Calculated properties

According to r2SCAN, Zr2GeTe (space group R3m) has an E_form of -0.97 eV/atom. According to r2SCAN, Au4Ta (space group I4/mmm, tetragonal) (remark: metallic, and in good metals electrons carry most of the heat) has a B/G ratio of 4.76, a speed of longitudinal sound waves of 3.42 km s⁻¹, a transverse acoustic velocity of 1.39 km s⁻¹, a Debye sound velocity vD of 1.57 km s⁻¹, a Debye characteristic temperature of 180 K and a minimum lattice thermal conductivity κ_min of 0.51 W/(m K). At the r²SCAN+rVV10 shifted to the HSE06 gap level, Pb2SnS2Cl2 (space group C2/m) shows a computed absorption edge offset above Eg of 0.11 eV, a direct absorption onset at α = 10 μm⁻¹ of 2.99 eV, a coefficient of direct absorption for 589 nm light of 2.5 per μm and an ideal solar cell efficiency for a 0.5 μm thick absorber with direct absorption only of 23.1 %. According to r²SCAN+rVV10, tetragonal Ba4As2O (001) covered by hexagonal titanium diboride (0001), fit 3 has a shortest nearest-neighbour distance across the interface of 2.19 Å and an interfacial dipole energy of 3.16 eV. At the r²SCAN with HSE06 band edges level, a TaMoN contact on gallium arsenide (001) (remark: this method failed its lab check) shows an electron barrier height of 0.56 eV and a hole barrier height of 0.66 eV. At the r²SCAN+rVV10 level, B12H18N2Na2 (space group P-3m1, trigonal) shows a first-order pressure coefficient of the electronic gap of 106 meV/GPa, a computed change in band gap per unit volumetric strain of -1.79 eV, a computed direct-gap volume deformation potential aV of -2.22 eV and a bulk modulus of elasticity of 16.8 GPa. According to r²SCAN+rVV10 shifted to the HSE06 gap, AuO2RbTl2 (space group Pnnm, orthorhombic) has a computed absorption edge offset above Eg of 0.22 eV, a direct absorption onset at α = 10 μm⁻¹ of 2.86 eV, a coefficient of direct absorption for 589 nm light of 2.7 per μm and an ideal solar cell efficiency for a 0.5 μm thick absorber with direct absorption only of 23.9 %. At the r²SCAN+rVV10 with HSE06 band edges level, Li_{i} in 1T-zirconium(IV) sulfide (space group P-3m1, trigonal) (defect formation energy minimized over growth conditions) shows a defect formation energy with EF halfway between the VBM and CBM of -0.63 eV. According to r2SCAN, CNSn2Zr4 (space group P-3m1, trigonal) has a ħω_p (intraband, unscreened) of 4.89 eV, a lowest principal unscreened plasma frequency of 2.89 eV, a lowest-energy plasmon of 16.10 eV, a solar absorptance of an opaque sample of 43 %, a luminous transmittance T_lum for a 10 nm thin film of 25 % and a width of the hyperbolic region of 0.00 eV. According to r2SCAN, In4PAsSb2 (space group R3m) (remark: without LO-TO splitting) has an ω_max(Γ) of 298 cm^-1. According to r2SCAN, Nb3Si4Y2 (space group P21/c, monoclinic) has an E_form of -0.87 eV/atom. At the r²SCAN+rVV10 level, Mg2N2Zr (space group P-3m1, trigonal) shows a layer thickness between outermost atomic planes of 5.03 Å, a layer strain upon isolation from the bulk of -0.5 %, a layer-to-layer distance in the crystal of 7.72 Å and a shortest interatomic distance between layers of 3.23 Å. At the r2SCAN level, AgAsOS (space group P21, monoclinic) shows an average Bader volume of Ag of 22.7 Å³, an average Bader volume of As of 19.0 Å³, an average Bader volume of O of 15.9 Å³ and an average Bader volume of S of 25.3 Å³. According to HSE06, BrClSn(001) (space group Pnma, orthorhombic) (top layer Br, then Sn, from the bulk band edges) has a valence band maximum below the vacuum level of 7.08 eV. At the r2SCAN level, CGe2Mn2Y2 (space group C2/m, monoclinic) shows a principal EFG component Vzz at the Y site of -3.07 ×10²¹ V/m², a ηQ(Y) of 0.96, a principal EFG component Vzz at the Mn site of -5.26 ×10²¹ V/m², a ηQ(Mn) of 0.26, a Mn quadrupolar coupling constant CQ (absolute value) of 42.0 MHz and a highest ν_NQR(Mn) of 12.4 MHz. At the r2SCAN level, bismuth copper oxytelluride (space group P4/nmm, tetragonal) shows a principal EFG component Vzz at the Te site of 9.60 ×10²¹ V/m² and a ηQ(Te) of 0.00. According to r²SCAN + spin-orbit coupling, n-type conduction in Ge2LaO7Sc (space group C2, monoclinic) has a thermopower at 600 K for a doping level of 1e+18 cm⁻³ of -497 μV K⁻¹, a thermopower at 600 K for a doping level of 1e+19 cm⁻³ of -302 μV K⁻¹ and a thermopower at 600 K for a doping level of 1e+20 cm⁻³ of -127 μV K⁻¹. According to r2SCAN, Ga2GeNb5 (space group I4/mcm, tetragonal) has a ħω_p of 3.16 eV, an rms Fermi velocity ⟨v_F²⟩^(1/2) of 3.94 ×10⁵ m/s, a resistivity–mean free path product (ρλ) of 20.1 ×10⁻¹⁶ Ω m², an ωp,min of 2.82 eV, a maximum plasma frequency of 3.32 eV and a ρλ product along the best axis of 17.7 ×10⁻¹⁶ Ω m². According to HSE06, the (Nb_{Ti} + Ga_{Ti}) complex in rutile titania (remark: sensitive to the host's soft mode) has a pairing energy (positive if bound) for Ga_{Ti}^0 + Nb_{Ti}^+ -> (Ga_{Ti}–Nb_{Ti})^+ of 0.01 eV, a pairing energy (positive if bound) for Ga_{Ti}^- + Nb_{Ti}^+ -> (Ga_{Ti}–Nb_{Ti})^0 of 0.00 eV and a pairing energy (positive if bound) for Ga_{Ti}^- + Nb_{Ti}^0 -> (Ga_{Ti}–Nb_{Ti})^- of 0.09 eV. At the r2SCAN level, CaF8HfLi2 (space group I-4, tetragonal) shows a Hf 5d orbital occupancy per atom of 1.4, a Hf 5d-band center vs. VBM (occupied states) of -2.79 eV, a F 2p orbital occupancy per atom of 5.7 and a F 2p-band center vs. VBM (occupied states) of -1.46 eV. At the r²SCAN+rVV10 level, C4H6Cl2CuN2O2 (space group Pc, monoclinic) shows a closest Cu–Cl contact distance of 2.24 Å. According to r2SCAN, Be8Os3Ti (space group P3m1, trigonal) has a reflectivity for light of wavelength 450 nm of 54 %, a reflectivity for light of wavelength 550 nm of 54 %, a reflectivity for light of wavelength 633 nm of 54 % and a reflectivity for light of wavelength 650 nm of 55 %. At the optB88-vdW level, Al3Ni5 (space group Cmmm, orthorhombic) (+3% equibiaxial strain in (010)) shows an average volume per atom of 11.9 Å³/atom. At the HSE06 level, Au_{Ga} in non-crystalline O0.6Ga0.4 (avg. over sites) (remark: this method failed its lab check; a learned potential made the glass; only 1 of 6 sites gave a value) shows a U_eff (q = 0) of 1.73 eV. At the r2SCAN level, CsCN7 (space group P212121) shows an E(VB) − E(VB−1) of 0.00 eV. According to r2SCAN, IrKO8V2 (space group C2/m, monoclinic) has a computed band gap with SOC of 0.00 eV. At the PBEsol level, Sn_{Pb}^0 (site 2 of 2) in CdPb2SnTe4 (space group P4mm, tetragonal) (periodic cell with 32 atoms) shows a density of electronic states g(E) within roughly 0.4 eV on either side of the Fermi level of 0.192 states/eV per atom. At the r2SCAN level, CeRhPbH2 (space group P63/mmc) shows an unsigned on-site spin magnetic moment (Ce, w/ SOC) of 0.99 μ_B and a net μ_spin (SOC) of 1.24 μB per formula unit. According to PBEsol, AsCa2I2Mg2P (space group P2/m, monoclinic) (remark: doubtful) has a relative permittivity εr (electronic contribution, averaged over directions) of 7.188 and a n∞ (orientational average) of 2.681. At the r²SCAN+rVV10 level, the (011) surface of Y3SbTe2 (space group Immm) (ending in half a plane of Y over Te, Y and Sb) shows a surface energy σ of 1.01 J m⁻². At the r²SCAN with HSE06 band edges level, Al_{Zr} in burpalite (CaF2Na2O7Si2Zr) (remark: further charges may be stable) shows a luminescence band width at 300 K for capture of an electron by the defect with charge 0 of 0.84 eV. According to r2SCAN, DyNbO4 (space group C2/c) has an average on-site harmonic force constant for dysprosium of 219 N/m, an average on-site harmonic force constant for niobium of 600 N/m and an average on-site harmonic force constant for oxygen of 224 N/m.